First-principles data

1. Au1 Hf1 (space group No. 129): r2SCAN (remark: without LO-TO splitting) maximum zone-center phonon frequency (no LO-TO splitting) 162 cm⁻¹